[r²SCAN] FrSO3F [P2_1/c]: principal EFG component V_zz at the Fr site = 3.84 ×10²¹ V/m², francium electric field gradient (EFG) asymmetry parameter = 0.92, principal EFG component V_zz at the S site = 10.2 ×10²¹ V/m², sulfur electric field gradient (EFG) asymmetry parameter = 0.03, magnitude of e²qQ/h at the S site = 17.2 MHz, highest pure quadrupole resonance frequency of sulfur = 8.59 MHz